{"formula": "In3Ga3NAs5", "sg": "Pmm2", "xc": "HSE06 hybrid DFT", "conventional cell volume [Å³]": 278.6, "number of formula units Z": 1}
{"formula": "S3 Te2 Zn5", "sg": "R3m", "xc": "Stillinger-Weber (force field)", "conventional cell volume (hexagonal axes) [Å³]": 699.6, "number of atoms in the cell": 30}
{"formula": "K4 Np3 O12 Sc1", "sg": "Im-3m", "xc": "r2SCAN meta-GGA", "conventional cell volume (40 atoms) [Å³]": 594.4}
{"formula": "Cs1 Lu1 S2", "sg": "R-3m", "xc": "Hartree-Fock", "conventional cell volume (hexagonal axes, 12 atoms) [Å³]": 373.4}
{"formula": "La1 Sc1", "sg": "P4/mmm", "xc": "DFT (PBEsol)", "conventional cell volume (Z = 1) [Å³]": 57.58, "volume per atom [Å³]": 28.79}
{"formula": "TiW4", "sg": "I4/m", "xc": "r2SCAN meta-GGA", "conventional cell volume (Z = 2) [Å³]": 158.3, "volume per atom [Å³]": 15.83}
{"formula": "As1 Ir1 O4", "sg": "I4_1md", "xc": "r2SCAN meta-GGA", "conventional cell volume (24 atoms) [Å³]": 246.4, "volume per atom [Å³]": 10.27}
{"formula": "S1 Se7 Ta4", "sg": "Cm", "xc": "rVV10", "conventional cell volume [Å³]": 543.2, "number of formula units Z": 2}